Ta5Zn (P-62m) by PET-MAD-S 1.6 (machine-learned potential) → unit-cell volume (Z = 1) 106.8 Å³, volume per atom 17.80 Å³